Simulation summary

We ran r2SCAN+U on InGaUCl6 [P-31c] and found that its ab-plane hole mass is 0.90 mₑ and its m*h,∥c is 2.0 mₑ.